F₄O₃Te₂Zn in #31 by HSE06+D3 => heat of formation -1.67 eV/atom
CaCu₂Ga in #166 by r2SCAN meta-GGA => calcium electric field gradient (Vzz) -2.84 ×10²¹ V/m², asymmetry parameter of the electric field gradient at Ca 0.00, magnitude of CQ(Ca) 2.80 MHz, highest ν_NQR(Ca) 0.600 MHz, copper electric field gradient (Vzz) 6.27 ×10²¹ V/m², asymmetry parameter of the electric field gradient at Cu 0.00
BiGaO₃(010)/ScAl₃N₄(010) [wurtzite (11-20)] by r²SCAN+rVV10 with HSE06 band edges => barrier height for holes going from BiGaO₃ to ScAl₃N₄ -0.826 eV, barrier height for electrons going from ScAl₃N₄ to BiGaO₃ -2.93 eV
FeMg₅Y₃ in #189 by DFT (PBEsol) (remark: not the ground state) => arithmetic mean of the Voigt and Reuss shear moduli 17.80 GPa, polycrystalline Young's modulus (Hill) 47.34 GPa, elastic stiffness constant C11 61.17 GPa, elastic stiffness constant C12 35.95 GPa, elastic stiffness constant C13 42.30 GPa, elastic stiffness constant C33 54.72 GPa
Ru₃V₂Zr in #123 by r2SCAN meta-GGA => second-order elastic constant C11 396 GPa, second-order elastic constant C12 142 GPa, second-order elastic constant C13 153 GPa, second-order elastic constant C33 330 GPa, second-order elastic constant C44 64.0 GPa, second-order elastic constant C66 66.5 GPa
Cl₆Cu₂Ni in #12 by LDA+U => spin-spiral wave vector magnitude q from the generalized Bloch theorem 0 ° per nm
NdNi4B in P6/mmm by r2SCAN meta-GGA => B0 164 GPa
Cu9O2 in C2/m by SCAN => ρ_calc 7.90 g/cm^3, total density of states (TDOS) at EF 0.25 per eV per atom
Br₂F₁₆Sb₃ in #15 by r²SCAN+rVV10 => valence band edge splitting ΔEv between spin channels 0.22 eV, opposite-spin CBM relative to the overall CBM 2.48 eV
La₃PdRu₂ in #123 by r2SCAN meta-GGA => density of states at the Fermi level 0.40 per eV per atom
InBr(110)/InI(010) interface by r²SCAN+rVV10 => ideal work of separation 0.330 J/m2, minimum distance across the interface d_min 3.30 Å, interface dipole (ID) -0.0235 eV
BaCu₂GeS₃Se in #1 by r²SCAN + SOC (remark: The undoped crystal's own electrons and holes change the coefficient by 10 μV/K or more up to 10¹⁸ per cm³ at 900 K, and the second set's often at heavier doping and lower temperature too. Those values hang on the gap, and on giving electrons and holes the same relaxation time. r2SCAN usually makes a gap too narrow. HSE06 gives these bands a gap of 1.60 eV) => undoped Seebeck coefficient along the best-conducting direction at 600 K -215 μV/K, undoped Seebeck coefficient along the best-conducting direction at 900 K -159 μV/K, Seebeck coefficient S of the undoped material at 600 K along the axis of second-highest conductivity -5 μV/K, Seebeck coefficient S of the undoped material at 900 K along the axis of second-highest conductivity -30 μV/K, Seebeck coeff. (intrinsic, 3rd most conductive direction, 600 K) -283 μV/K, Seebeck coeff. (intrinsic, 3rd most conductive direction, 900 K) -190 μV/K